HfZrSe3Te (space group P3m1) by r2SCAN+rVV10 -> unit cell volume 160.6 Å³, number of formula units Z 1, volume per atom 26.76 Å³
monoclinic RbAgPuSe2S (space group P2_1/m) by r2SCAN+rVV10 -> unit cell volume 336.8 Å³, number of atoms in the cell 12
rhombohedral CdZn2Ga2O6 (space group R3m) by DFT-PBEsol -> unit cell volume (hexagonal axes, 33 atoms) 388.6 Å³
monoclinic Cr4Sb2P3 (space group C2/m) by r2SCAN+rVV10 -> unit cell volume 626.8 Å³, number of atoms in the cell 36
PtS2 (space group P-3m1) by PBE+D3(BJ) -> unit cell volume (Z = 1) 51.80 Å³
Rh5Ga2As (space group Pbam) by MACE-MPA-0 (machine-learned potential) -> unit cell volume 229.1 Å³, number of formula units Z 2
B2 YMg (space group Pm-3m) by DFT-r2SCAN -> unit cell volume (Z = 1) 55.52 Å³
rhombohedral Li2AuPtCd4 (space group R3m) by DFT-PBEsol -> unit cell volume (hexagonal axes, 24 atoms) 412.9 Å³
VW3 (space group P4/mmm) by DFT-r2SCAN -> unit cell volume (Z = 1) 60.89 Å³, volume per atom 15.22 Å³
monoclinic CrCl3 by DFT-PBE -> unit cell volume 428.6 Å³, number of atoms in the cell 16
monoclinic TiV2O7 (space group P2_1/m) by r2SCAN+U -> unit cell volume 234.8 Å³, number of atoms in the cell 20, volume per atom 11.74 Å³
Bi2O2Se (space group I4/mmm) by DFT-PBEsol -> unit cell volume 182.3 Å³, number of atoms in the cell 10
Pd8Zn3Al4Ge (space group Pm-3m) by DFT-r2SCAN -> unit cell volume 226.9 Å³, number of atoms in the cell 16
tetragonal Na2Zn2BiAs (space group P-4m2) by DFT-r2SCAN -> unit cell volume (Z = 1) 141.2 Å³
orthorhombic MgAl2 (space group Fmmm) by PBE+D3(BJ) -> unit cell volume (12 atoms) 212.1 Å³
tetragonal Hf5NbPd2 (space group I4/mmm) by DFT-r2SCAN -> unit cell volume (Z = 2) 310.3 Å³
monoclinic Ge2H2Cl4 (space group P2_1/c) by MACE-MPA-0+D3(BJ) (machine-learned potential) (remark: doubtful: it relaxed to a cell whose proportions differ from the given one's by over 8%) -> unit cell volume 373.1 Å³, number of formula units Z 2
rhombohedral CaGeIn4O8 (space group R3m) by SevenNet-l3i5 (machine-learned potential) -> unit cell volume (hexagonal axes) 610.5 Å³, number of formula units Z 3
SrP4 (space group P21/c) by r2SCAN+rVV10 -> unit cell volume (10 atoms) 250.9 Å³
rhombohedral Pb3Hg2Se2Te3 (space group R3m) by DFT-r2SCAN -> unit cell volume (hexagonal axes, Z = 3) 912.1 Å³
tetragonal Cu2CdO4 (space group I4_1/a) by DFT-r2SCAN -> unit cell volume (Z = 4) 298.5 Å³, volume per atom 10.66 Å³
PdAu2 (space group Cmcm) by PET-OMat-S (machine-learned potential) -> unit cell volume 203.7 Å³, number of formula units Z 4, volume per atom 16.98 Å³
GaSe3 (space group P-1) by DFT-HSE06 -> unit cell volume 503.5 Å³, number of formula units Z 4
Nb3Pd2 (space group I4/mmm) by DFT-PBEsol -> unit cell volume (10 atoms) 161.5 Å³
hexagonal SrAuAs (space group P6_3/mmc) by optPBE-vdW -> unit cell volume (Z = 2) 153.4 Å³, volume per atom 25.57 Å³
orthorhombic FeTaO4 (space group Pmma) by r2SCAN+U -> unit cell volume (12 atoms) 150.2 Å³
orthorhombic Cu2MnSnS4 (space group Fmm2) by DFT-HSE06 -> unit cell volume 665.9 Å³, number of atoms in the cell 32
rhombohedral Ir4Cu2Ga9 (space group R3) by DFT-r2SCAN -> unit cell volume (hexagonal axes) 703.4 Å³, number of atoms in the cell 45
CuPt-ordered GaP0.5As0.5 (space group R3m) by GFN1-xTB (tight binding) -> unit cell volume (hexagonal axes, 12 atoms) 277.9 Å³
monoclinic Rb3Pu(PO4)2 (space group C2/m) by r2SCAN+U -> unit cell volume 472.6 Å³, number of formula units Z 2, volume per atom 16.88 Å³
orthorhombic V2TiMoS8 (space group Pmm2) by rVV10 -> unit cell volume 220.7 Å³, number of atoms in the cell 12
rhombohedral SrPbBr (space group R-3m) by DFT-PBEsol -> unit cell volume (hexagonal axes, 18 atoms) 600.2 Å³